| Formula | Symmetry | Case | Method | Result |
|---|---|---|---|---|
| HfTiCuZn | F-43m | - | r2SCAN | plasma frequency ω_p 3.16 eV; root mean square (RMS) electron velocity on the Fermi surface 2.94 ×10⁵ m/s; ρ_0λ product 15.9 ×10⁻¹⁶ Ω m² |
| RbIrCl6 | R-3m | 193Ir Mössbauer spectrum | r2SCAN+rVV10 | Ir isomer shift δ (vs. Ir metal) -0.38 mm/s |
| Ba3Mg2Ag7 | R-3m | - | r2SCAN | average interband dielectric loss factor ε″ over the 800–2500 nm band 47 |
| Hf (0001) on YF3 (010) | - | - | r2SCAN+rVV10 | interlayer distance at the interface 1.33 Å |
| Cu2BeGeS4 | I-4 | temperature: 600, bands: hse06, carriers: electrons, doping: 19 | derived from AMSET without the carriers' screening of phonons (r2SCAN's bands fitted to HSE06's, with spin-orbit coupling), and from the phonons' Boltzmann equation (r2SCAN) | peak n-type ZT at 600 K with the lattice thermal conductivity scaled from 300 K 0.162 |
| Sc3Hf2AlRh6 | Immm | - | r2SCAN | lowest zone-center optical phonon frequency (negative if imaginary) 87.36 cm⁻¹ |
| TaMoSi2C4 | P3m1 | at 4 GPa | r2SCAN | average DOS within approximately ±0.2 eV of the Fermi level 0.385 states/eV per atom |
| La4Pd3Zn | Pmm2 | - | r2SCAN | B_0 61 GPa |